Calculated properties

[DFT (PBE)] Mo2IrB2 (Pnnm): net spin moment = 0.00 Bohr magnetons per atom
[DFT (PBEsol)] β-gallium(III) nitride: calculated E_gap = 1.74 eV; vs experiment: band gap 3.28 eV (zinc blende, direct)
[DFT (PBE)] ordered CsI0.75Cl0.25 (#229): electron band mass = 0.30 mₑ
[DFT (PBEsol)] Al2BP3 (#119), under uniaxial strain of -1% in the [100] direction (remark: without LO-TO splitting): maximum zone-center phonon frequency (no LO-TO splitting) = 644 cm-1